Crystal; Space group; Theory; Result
MgHg4Se2Te3; I-4m2, no. 119; HISS; "volume of the conventional unit cell 631.7 Å³; number of formula units Z 2; volume per atom 31.59 Å³"
In3GaSb3As; Amm2; r²SCAN; "volume of the conventional unit cell 512.4 Å³; number of formula units Z 2"
Cu3Au-type TiPt3; -; HSE06; volume of the conventional unit cell (Z = 1) 59.74 Å³
InRh2NiC; P4/mmm; r²SCAN; "volume of the conventional unit cell 64.49 Å³; number of atoms in the cell 5"